{"compound": "cubic MnCoNiZn", "space_group": "No. 216", "method": "PBEsol", "cell volume (Z = 4) [Å³]": 179.9}
{"compound": "Tl3Y2PaS6", "space_group": "C2/m", "method": "r2SCAN+rVV10", "volume of the conventional unit cell [Å³]": 643.4, "number of formula units Z": 2, "volume per atom [Å³]": 26.81}
{"compound": "tetragonal Zr5Se4", "space_group": "No. 87", "method": "r2SCAN", "unit-cell volume [Å³]": 400.2, "number of formula units Z": 2}
{"compound": "B20 RuGe", "space_group": "No. 198", "method": "PET-OMat-S (machine-learned potential)", "conventional cell volume [Å³]": 117.0, "number of formula units Z": 4}